{"formula": "Ba2ZnAs2", "sg": "C2/c", "case": "Au substituting for Zn, 1 in 6", "xc": "LDA", "computed largest spacing between adjacent energy levels near the Fermi level [eV]": 0.717, "computed HOMO-LUMO energy gap ΔE_HL [eV]": 0.000}
{"formula": "Ca2MgCu4Ga3", "sg": "P-4m2", "xc": "r²SCAN", "Cu–Ga nearest-neighbor distance [Å]": 2.41, "Mg–Cu nearest-neighbor distance [Å]": 2.58, "Ca–Ga nearest-neighbor distance [Å]": 3.18}
{"formula": "Nb3VSn2C2", "sg": "P3m1", "xc": "r²SCAN", "n(Nb 4d) per atom summed over filled states": 4.2, "barycentre of the filled part of the Nb 4d band referenced to the Fermi energy [eV]": -3.34, "n(V 3d) per atom summed over filled states": 3.9, "barycentre of the filled part of the V 3d band referenced to the Fermi energy [eV]": -2.45, "n(Sn 5s) per atom summed over filled states": 1.4, "barycentre of the filled part of the Sn 5s band referenced to the Fermi energy [eV]": -7.97}
{"formula": "Cs2Rb2HgSb2", "sg": "R-3m", "xc": "r2SCAN+rVV10", "mean Bader charge on cesium atoms [e]": 0.69, "mean Bader charge on rubidium atoms [e]": 0.75, "mean Bader charge on mercury atoms [e]": -0.53, "mean Bader charge on antimony atoms [e]": -1.17}
{"formula": "ordered Mg0.4Zn0.6Se0.6S0.4", "sg": "Cm", "xc": "r²SCAN", "V/N [Å3/atom]": 22.7}
{"formula": "C12H20CoN2O12", "sg": "P-1", "xc": "r2SCAN+U+rVV10", "ratio of bulk modulus to shear modulus": 3.16, "v_l [km/s]": 4.30, "speed of sound (transverse waves) [km/s]": 2.03, "average sound speed v_avg [km/s]": 2.29, "Debye characteristic temperature [K]": 332, "minimum lattice contribution to the thermal conductivity [W m⁻¹ K⁻¹]": 1.1}
{"formula": "Y2AlGe2Si", "sg": "Pnma", "xc": "r²SCAN", "r2SCAN Fermi-surface spread of the superconducting gap Δ_k, including any spin-orbit correction [%]": 78, "clean-limit London penetration depth (r2SCAN, with any spin-orbit correction) [nm]": 95, "clean-limit coherence length (r2SCAN, with any SOC correction) [nm]": 66, "λ_ep⟨(ħω)²⟩ in r²SCAN, including any correction for spin–orbit coupling [meV²]": 199, "logarithmic average phonon frequency ω_log [meV]": 10.8}
{"formula": "Ru3Ag2Co7", "sg": "P3m1", "xc": "SCAN+rVV10", "magnetic moment per atom [μB per atom]": 1.04}
{"formula": "CaMnRuO6", "sg": "P312", "case": "T = 300 K", "xc": "r2SCAN+U", "50% thermal conductivity accumulation frequency at 100 nm grain size [cm^-1]": 87, "90% thermal conductivity accumulation frequency at 100 nm grain size [cm^-1]": 209}
{"formula": "Cu2In2Sn", "sg": "C2/c", "xc": "r²SCAN", "smallest copper–copper separation d_min [Å]": 2.54, "Cu–In nearest-neighbor distance [Å]": 2.62, "Cu–Sn nearest-neighbor distance [Å]": 2.68}
{"formula": "MgFe(CO3)2", "sg": "P-1", "xc": "HSE", "computed direct gap E_g^dir [eV]": 4.01}
{"formula": "45BaO·32ZnO·23SiO2 glass", "xc": "r2SCAN+rVV10", "remark": "a learned potential made the glass", "density ρ [g cm⁻³]": 4.925, "modulus of elasticity [GPa]": 52.411, "cation coordination number (mean)": 5.273, "avg. bond length [Å]": 2.378, "formation energy per atom [eV atom⁻¹]": -2.691}